Pb2(VO)3(SeO3)5 (space group Pnma, #62) / r²SCAN+D4 / V spin magnetic moment ms: 0.70 μ_B